Within r2SCAN+rVV10, CuP4S3I in Cmce is found to have a calculated volume deformation potential of the minimum direct band gap of 2.46 eV and a B of 15.2 GPa.
Within DFT-r2SCAN, the (10-10) hexagonal Sc3Ru3Ge2B surface in P-62m, #189 (terminated by Sc over Ge) is found to have a Sc surface-atom displacement along the outward normal, referenced to the slab center of -0.13 angstrom.
Within r2SCAN+rVV10, orthorhombic KCuZrTe2S in Cmcm, #63 is found to have an absolute value of the nuclear quadrupole coupling constant of copper of 15.1 MHz, a frequency of the uppermost Cu NQR line of 8.53 MHz, a Zr-site Vzz of -2.68 ×10²¹ V/m², an asymmetry parameter of the electric field gradient at Zr of 0.14, an absolute value of the nuclear quadrupole coupling constant of zirconium of 11.4 MHz and a frequency of the uppermost Zr NQR line of 3.40 MHz.
Within r2SCAN shifted to the HSE06 gap, alpha-Bi2B8O15 is found to have a long-wavelength refractive index of 1.71, an electronic part of the relative permittivity (εel) of 2.94, a refractive index at 589 nm of 1.74, a long-wavelength refractive-index anisotropy of 0.076, a 589 nm birefringence of 0.080 and a νd of 44.